We ran DFT-r2SCAN on ThNTe (#129) and found that its volume of the unit cell (Z = 2) is 142.9 Å³.